First-principles data

| Crystal | Symmetry | Functional | Result |
|---|---|---|---|
| BeGeN2 | Pna21 | r²SCAN | volume of the conventional unit cell (16 atoms) 147.8 Å³ |
| Au$_2$ZnSiS$_2$Te$_2$ | C2 | PET-OMat-S (machine-learned potential) | volume of the conventional unit cell (Z = 2) 435.8 Å³; volume per atom 27.24 Å³ |